DFT results

Task: estimate the r2SCAN meta-GGA result for NdB3O6 [C2/c].
Answer: highest polar LO phonon frequency 1570 cm^-1